First-principles data

| Compound | Symmetry | Functional | Result |
|---|---|---|---|
| SrGeBr4 | C2 | r2SCAN+rVV10 | E above hull 39 meV per atom; cohesion energy 3.44 eV/atom; mass per unit volume 3.97 g cm⁻³ |
| RhSF | P2_1/c, #14 | r2SCAN meta-GGA | E above hull 90 meV per atom; cohesion energy 4.22 eV/atom; mass per unit volume 5.90 g cm⁻³ |
| Sn2GeS4 | Cm, #8 | r2SCAN+rVV10 | E above hull 85 meV per atom; cohesion energy 3.72 eV/atom; mass per unit volume 3.88 g cm⁻³; ΔH_f (incl. SOC) -0.381 eV/atom |
| RbAgBiF5 | C2/c, #15 | r2SCAN meta-GGA | E above hull 92 meV per atom; cohesion energy 3.57 eV/atom; mass per unit volume 5.21 g cm⁻³; ΔH_f (incl. SOC) -2.204 eV/atom |